We ran BLYP on Rb2ZrF6 in P-3m1 and found that its length of lattice vector a is 6.330 Å and its c-axis lattice parameter is 5.031 Å. Experimentally, it has a = 6.16, c = 4.82 Å (X-ray diffraction).
We ran DFT-r2SCAN on Zr$_8$C$_3$Sb$_2$N$_3$ in P$\bar{3}$m1 and found that its bulk modulus B is 185 GPa.
We ran r2SCAN+rVV10 on CsCdPuSe3 in Cmcm and found that its energy above the hull (EAH) is 0.0 meV/atom, its cohesive energy is 3.80 eV atom⁻¹, its density is 6.27 g cm⁻³ and its formation energy E$_f$ calculated with spin–orbit coupling (SOC) is -1.467 eV atom⁻¹.
We ran HSE06+SOC on positive charge carriers (holes) in intermetallic SrRh$_2$Ga$_2$ in Fddd and found that its Seebeck coefficient at 300 K and a carrier concentration of 1e+18 cm⁻³ is -52 uV/K, its Seebeck coefficient at 300 K and a carrier concentration of 1e+19 cm⁻³ is 102 uV/K, its Seebeck coefficient at 300 K and a carrier concentration of 1e+20 cm⁻³ is 99 uV/K and its Seebeck coefficient at 300 K and a carrier concentration of 1e+21 cm⁻³ is 74 uV/K.
We ran DFT-r2SCAN on MnRh2Ir5 in I4/mmm and found that its site-projected magnetic moment of Mn is 3.38 Bohr magnetons and its site-projected magnetic moment of Rh is -0.32 Bohr magnetons.
When intermetallic LaRhAuAl$_2$ in P4/nmm is calculated with DFT-r2SCAN, the shear modulus is 46.6 GPa, the elastic modulus is 122 GPa, the Poisson's ratio σ is 0.31, the density is 8.28 g cm⁻³, the K is 109 GPa and the universal elastic anisotropy index is 0.11.
We ran DFT-r2SCAN on intermetallic Ca$_2$Cu$_3$Ga$_4$Al in P$\bar{4}$m2 and found that its wavelength of the dip in reflectivity is 410 nm and its R at the reflectance dip is 43 %.
We ran DFT-r2SCAN on ScFe$_2$BP in I4mm and found that its Curie temperature T$_C$ is 933 K, its molecular-field ordering temperature is 1590 K, its paramagnetic Curie temperature θ$_p$ is 1590 K and its width of the magnon spectrum is 819 meV.
We ran DFT (LDA) on intermetallic Mo$_5$Al in Cmmm and found that its DOS near E$_F$ (about ±0.2 eV) is 0.960 states/eV per atom.
When K$_6$CoS$_4$ (potassium cobalt sulfide) in P6$_3$mc is calculated with r2SCAN+rVV10, the magnetic moment per atom is 0.0 μB/atom.
When a-As$_9$S$_6$Si$_{14}$Te$_{71}$ is calculated with r2SCAN with HSE06's shift (remark: a learned potential made the glass; this method failed a lab check: Tauc gap, between like materials), the computed Tauc optical gap is 0.760 eV.
When YPt$_3$P (yttrium platinum phosphide) in P4mm is calculated with DFT-PBEsol, the E$_f$ is -1.0 eV atom⁻¹.